First-principles data

At the r2SCAN level, In4NPAs2 in R3m, rhombohedral (under uniaxial strain of -1% in the [1-100] direction) shows a softest optical mode frequency at q = 0 (negative if unstable) of 34.97 cm^-1.
At the HSEsol level, Li2AgAs in P63/mmc, hexagonal shows a softest optical mode frequency at q = 0 (negative if unstable) of 20.76 cm^-1.
At the r2SCAN level, ScInAl2N4 in C2/m, monoclinic (biaxial ε_∥ = +1.6%, (100) plane) shows a softest optical mode frequency at q = 0 (negative if unstable) of 164.1 cm^-1, a Tr(κ_L)/3 at 300 K of 9.679 W/(m K) and a mean phonon thermal conductivity κ_ph at 300 K, excluding phonon-isotope scattering of 9.683 W/(m K).
According to PET-MAD-S 1.6 (machine-learned potential), NaLiMgS2 in P3m1, trigonal has a softest optical mode frequency at q = 0 (negative if unstable) of 119.7 cm^-1, a Tr(κ_L)/3 at 300 K of 3.708 W/(m K), a κ_lat ⊥ c at 300 K of 4.494 W/(m K), a c-axis lattice thermal conductivity at 300 K of 2.135 W/(m K) and a mean phonon thermal conductivity κ_ph at 300 K, excluding phonon-isotope scattering of 3.728 W/(m K).
According to PBEsol, PbMgSnS3 in Imm2, orthorhombic has a softest optical mode frequency at q = 0 (negative if unstable) of -45.85 cm^-1.
According to rVV10, CuBr3 in C2/m, monoclinic has a softest optical mode frequency at q = 0 (negative if unstable) of 32.10 cm^-1.
According to PET-OMat-S (machine-learned potential), SiGe4C in P3m1, trigonal (under an applied pressure of 4.5 GPa) has a softest optical mode frequency at q = 0 (negative if unstable) of 58.47 cm^-1.
At the PET-OMAD-S (machine-learned potential) level, Zn3SnO in Pm-3m shows a softest optical mode frequency at q = 0 (negative if unstable) of -115.8 cm^-1.
According to r2SCAN, Mg2ZnAs2 in P3m1 has a softest optical mode frequency at q = 0 (negative if unstable) of 92.98 cm^-1, a Tr(κ_L)/3 at 300 K of 1.849 W/(m K), a κ_lat ⊥ c at 300 K of 2.151 W/(m K) and a mean phonon thermal conductivity κ_ph at 300 K, excluding phonon-isotope scattering of 1.866 W/(m K).
According to r2SCAN, ScAgS2 in R-3m, rhombohedral has a softest optical mode frequency at q = 0 (negative if unstable) of 57.32 cm^-1, a ⟨ε_∞⟩ of 6.412, a direction-averaged n(0) of 2.532 and a refractive index difference n_e − n_o of 0.144.
At the r2SCAN level, KYSSe in R3m shows a softest optical mode frequency at q = 0 (negative if unstable) of 104.6 cm^-1.
At the BEEF-vdW level, HgGeSb2 in R-3m, rhombohedral shows a softest optical mode frequency at q = 0 (negative if unstable) of 55.70 cm^-1.
At the rigid-ion Morse (force field) level, Ti2GeO6 in P-31m, trigonal shows a softest optical mode frequency at q = 0 (negative if unstable) of 172.1 cm^-1.
According to PBEsol, CoPtNi2Cu4 in I4mm, tetragonal has a softest optical mode frequency at q = 0 (negative if unstable) of 109.7 cm^-1.
According to rVV10, Hf2SnSSe5 in P3m1, trigonal (under uniaxial strain of +2.4% in the [11-20] direction) has a softest optical mode frequency at q = 0 (negative if unstable) of 16.92 cm^-1.
At the HSE06 level, Mg2PdPtH8 in C2/m, monoclinic shows a softest optical mode frequency at q = 0 (negative if unstable) of -161.4 cm^-1.
At the r²SCAN+rVV10 level, NbWSe2Te2 in P3m1, trigonal shows a softest optical mode frequency at q = 0 (negative if unstable) of 21.73 cm^-1.
At the PBEsol level, CaGaAlS4 in P4/nbm, tetragonal shows a softest optical mode frequency at q = 0 (negative if unstable) of 86.36 cm^-1, a ⟨ε_∞⟩ of 5.712, a Tr(κ_L)/3 at 300 K of 3.242 W/(m K), a κ_lat ⊥ c at 300 K of 2.175 W/(m K), a c-axis lattice thermal conductivity at 300 K of 5.374 W/(m K) and a mean phonon thermal conductivity κ_ph at 300 K, excluding phonon-isotope scattering of 3.267 W/(m K).
According to PET-OMat-S (machine-learned potential), HfTi2Cu3 in P-3m1, trigonal has a softest optical mode frequency at q = 0 (negative if unstable) of 70.46 cm^-1.
According to LDA, AgCuTl2S4 in I-42m, tetragonal has a softest optical mode frequency at q = 0 (negative if unstable) of 42.70 cm^-1.
At the r2SCAN level, Zn2SeTe in P3m1, trigonal shows a softest optical mode frequency at q = 0 (negative if unstable) of 28.95 cm^-1, a Tr(κ_L)/3 at 300 K of 8.788 W/(m K), a κ_lat ⊥ c at 300 K of 9.937 W/(m K) and a mean phonon thermal conductivity κ_ph at 300 K, excluding phonon-isotope scattering of 9.131 W/(m K).
At the PET-OMat-S (machine-learned potential) level, Fe3RhSi4 in R3, rhombohedral shows a softest optical mode frequency at q = 0 (negative if unstable) of 174.6 cm^-1.
According to r2SCAN, ZnIn2S2Se2 in P1, triclinic (under an applied pressure of 8 GPa) has a softest optical mode frequency at q = 0 (negative if unstable) of 70.93 cm^-1.
At the PET-OMAD-S (machine-learned potential) level, Zr2Ti2SnSb in I4mm, tetragonal (at the lattice parameters of Zr2Ti2BiSb) shows a softest optical mode frequency at q = 0 (negative if unstable) of 82.26 cm^-1.